First-principles data

| crystal | space group | theory | result |
|---|---|---|---|
| Li3Fe4CrO8 | C2/m | r²SCAN+U | volume of the conventional unit cell 299.8 Å³; number of formula units Z 2 |
| CuTaW2 | F-43m | r²SCAN | volume of the conventional unit cell 248.1 Å³; number of atoms in the cell 16 |
| NTaW | P4/nmm | GGA-PBEsol | volume of the conventional unit cell 73.53 Å³; number of formula units Z 2 |
| Co3CrS4 | P-43m | PET-OMat-S (machine-learned potential) | volume of the conventional unit cell 136.0 Å³; number of formula units Z 1; volume per atom 17.00 Å³ |